DFT results

Calculations on PbNb2O6 (space group C2/m) with HSEsol yield a volume of the conventional unit cell (Z = 2) of 260.5 Å³.
With DFT (PBEsol), we obtain for Rb2NaIrCl6 (space group I4/m) a cell volume of 511.8 Å³, a number of formula units Z of 2 and a volume per atom of 25.59 Å³.
With PET-OMat-S (machine-learned potential), we obtain for Ti4FeNi intermetallic (space group P4/mmm, tetragonal) a unit cell volume (Z = 1) of 86.22 Å³.
Calculations on hafnium aluminum carbide (Hf3Al3C5) (space group P63/mmc, hexagonal) with r2SCAN meta-GGA yield a unit cell volume of 260.1 Å³ and a number of atoms in the cell of 22.
With r²SCAN+rVV10, we obtain for rubidium neptunium plutonium telluride (Rb3NpPu3Te8) (space group R-3m, rhombohedral) a conventional cell volume (hexagonal axes, Z = 3) of 1826 Å³.
Calculations on rhodium platinum germanide (RhPtGe2) (space group P21/c, monoclinic) with r2SCAN meta-GGA yield a unit cell volume of 756.0 Å³, a number of atoms in the cell of 48 and a volume per atom of 15.75 Å³.
Calculations on CoNi3Mn2 (space group P3m1) with HSEsol (remark: doubtful: the cell isn't fully relaxed) yield a volume of the unit cell (Z = 1) of 76.43 Å³ and a volume per atom of 12.74 Å³.
With r²SCAN+rVV10, we obtain for ZnGa4As4S (space group R3m) a unit cell volume (hexagonal axes, 30 atoms) of 658.5 Å³.
With DFT-LDA, we obtain for rock-salt strontium monoselenide a cell volume V (Z = 4) of 230.9 Å³.
Calculations on MgGa2Te2Se2 (space group C2, monoclinic) with HSE06 hybrid DFT yield a conventional cell volume of 409.1 Å³ and a number of atoms in the cell of 14.
With DFT (PBEsol), we obtain for cobalt manganese sulfide (CoMnS3) (space group P21/m, monoclinic) a volume of the conventional unit cell of 143.8 Å³, a number of formula units Z of 2 and a volume per atom of 14.38 Å³.
Calculations on Hg7SSe6 (space group Imm2, orthorhombic) with DFT (PBEsol) yield a conventional cell volume of 797.8 Å³ and a number of formula units Z of 2.
With DFT (PBE), we obtain for fcc elemental potassium a unit-cell volume (4 atoms) of 253.1 Å³.
With HSE06 hybrid DFT, we obtain for CuGaGeSiP4 (space group I-4) a unit cell volume (Z = 2) of 303.5 Å³.
With DFT (PBEsol), we obtain for ordered MgSb1.5As0.5 (space group C2, monoclinic) a unit-cell volume of 339.3 Å³, a number of atoms in the cell of 12 and a volume per atom of 28.28 Å³.
Calculations on scandium orthoarsenate (space group P4/nbm, tetragonal) with r2SCAN meta-GGA yield a unit cell volume (Z = 2) of 122.6 Å³.
Calculations on niobium vanadium oxide (Nb3V5O20) (space group P4, tetragonal) with r²SCAN+rVV10 yield a unit-cell volume of 350.0 Å³ and a number of formula units Z of 1.
Calculations on Ag3Zn2 intermetallic (space group Immm, orthorhombic) with r2SCAN meta-GGA yield a cell volume (Z = 2) of 158.9 Å³.
With DFT (PBEsol), we obtain for Li7SbO6 (space group R3) a unit cell volume (hexagonal axes, Z = 3) of 388.9 Å³.
With DFT (PBEsol), we obtain for lutetium indium aluminum oxide (LuInAl2O6) (space group R3, rhombohedral) a volume of the conventional unit cell (hexagonal axes) of 305.2 Å³ and a number of formula units Z of 3.
With SCAN, we obtain for zirconium titanium nitride (ZrTi2N3) (space group P-3m1, trigonal) a unit cell volume (6 atoms) of 61.95 Å³.
With PET-OMat-S+D3(BJ) (machine-learned potential), we obtain for ScSnTe3 (space group P-31m) a cell volume V of 320.0 Å³, a number of atoms in the cell of 10 and a volume per atom of 32.00 Å³.
With HSE06 hybrid DFT, we obtain for elemental chromium (space group Im-3m, cubic) a volume of the conventional unit cell (2 atoms) of 28.62 Å³.
With PET-OMat-S (machine-learned potential), we obtain for Y2Pt3NiAl2 intermetallic (space group P3m1, trigonal) a unit cell volume of 147.4 Å³ and a number of formula units Z of 1.
Calculations on InF3 (space group R-3c) with DFT-LDA yield a cell volume (hexagonal axes) of 323.8 Å³ and a number of formula units Z of 6.
Calculations on CoNi7Ge4Si4 (space group Pm, monoclinic) with r2SCAN meta-GGA yield a volume of the conventional unit cell (Z = 1) of 200.5 Å³.
Calculations on TiWCrCo5 intermetallic (space group Amm2, orthorhombic) with DFT (PBEsol) yield a unit cell volume of 181.6 Å³ and a number of atoms in the cell of 16.
With DFT (PBEsol), we obtain for SmLa2O4Br (space group P4/mmm) a unit cell volume (Z = 1) of 149.4 Å³.
Calculations on barium zinc oxide (Ba2ZnO3) (space group Cmcm, orthorhombic) with r2SCAN meta-GGA yield a unit-cell volume (Z = 4) of 435.4 Å³.
Calculations on manganese copper carbide (Mn2Cu2C) (space group P-3m1, trigonal) with r2SCAN meta-GGA yield a volume of the unit cell of 56.00 Å³ and a number of atoms in the cell of 5.
Calculations on La2GeI2 (space group R-3m, rhombohedral) with optB86b-vdW yield a conventional cell volume (hexagonal axes, 15 atoms) of 554.2 Å³.
With SevenNet-0 (machine-learned potential), we obtain for K2Pb2Si2O7 (space group P-3, trigonal) a unit cell volume of 223.8 Å³, a number of atoms in the cell of 13 and a volume per atom of 17.21 Å³.